{"formula": "Au2Ni2Co2Mn2N", "sg": "Fmmm", "xc": "OFR2", "remark": "doubtful: it includes the strain energy of another functional's geometry", "energy of mixing from Mn2Ni4Au2N and Mn2Co4Au2N in the I4/mmm structure [meV/atom]": 12.21}